We ran r²SCAN on TmScS$_3$ (space group R32, rhombohedral) and found that its unit cell volume (hexagonal axes) is 680.1 Å³ and its number of formula units Z is 6.
When HfV$_3$N$_4$ (space group Pm$\bar{3}$m, cubic) is calculated with WC, the volume of the unit cell is 75.47 Å³, the number of atoms in the cell is 8 and the volume per atom is 9.434 Å³.
We ran GGA-PBE on SiSn (space group R$\bar{3}$m, rhombohedral) and found that its cell volume (hexagonal axes) is 333.4 Å³ and its number of formula units Z is 6.
When gallium(III) antimonide is calculated with GGA-PBEsol, the volume of the conventional unit cell is 228.3 Å³ and the number of formula units Z is 4.